Pd2Bi2Sb (R3m)
functional: r2SCAN
mass density: 10.11 g/cm3
decomposition energy ΔEd (compound minus competing phases): 38 meV/atom
E_coh: 3.32 eV per atom
total DOS at the Fermi energy: 0.35 per eV per atom

ThMnCuGe2 (P42/mmc)
functional: r2SCAN
mass density: 9.05 g/cm3
decomposition energy ΔEd (compound minus competing phases): -12 meV/atom
E_coh: 4.71 eV per atom
total DOS at the Fermi energy: 0.29 per eV per atom

zinc telluride (ZnTe) (F-43m), pressurized to 1.5 GPa
functional: PBEsol
c44: 32.86 GPa
Hill-averaged Poisson ratio: 0.318
longitudinal sound velocity vl (polycrystalline): 3.925 km/s
transverse wave speed cT in a polycrystalline solid: 2.030 km/s
Debye temperature from elastic wave velocities: 225.0 K
lab value: ZnTe (F-43m) at ambient pressure: C44 31.2 GPa (300 K), Poisson's ratio 0.31, longitudinal speed of sound 3.8 km/s (298 K), Debye temperature 223 K

Sb3AsS6 (P-1)
functional: r²SCAN+rVV10
calculated Eg: 1.79 eV

Tl2Be5S6 (P-4m2)
functional: r2SCAN
magnetization M: 0.00 μB/atom

Ba3Mg3CuHg2 (P-62m)
functional: PBEsol
formation energy per atom: -0.26 eV per atom

VW3N4 (P-6m2)
functional: PET-OMAD-S (machine-learned potential)
wavenumber of the lowest-lying optical phonon at the Brillouin zone centre (negative if imaginary): 74.10 1/cm

K2BeSiS4 (C2)
functional: r2SCAN
magnetization M: 0.00 μB/atom